| formula | symmetry | functional | permittivity at 633 nm (ε1) | permittivity at 633 nm (ε2) |
|---|---|---|---|---|
| W3Ir5 | Cmmm | r²SCAN | -2.0 | 36 |
| Zr6PtZn | I4/mmm | r²SCAN | -10 | 25 |
| PaPtCu | P6_3/mmc | r²SCAN | 4.8 | 20 |
| Sn3AsSe2 | I4/mmm | r²SCAN+rVV10 | 3.1 | 45 |
| LaAu5 | P6/mmm | r²SCAN | -5.2 | 11 |
| ZrTiAl4 | F-43m | r²SCAN | 3.0 | 26 |
| PtAuZn | P2/m | r²SCAN | -8.3 | 17 |
| BaCaAuZn | Amm2 | r²SCAN | -6.6 | 9.9 |
| SrZn3Al4 | P4/mmm | r²SCAN | 7.1 | 28 |
| Ru2TaSi | I4/mmm | r²SCAN | 24 | 17 |
| Ca2HfRh5Si2 | P4/mbm | r²SCAN | -0.46 | 13 |
| Rh4AuZnGa2 | P4/mmm | r²SCAN | -0.23 | 20 |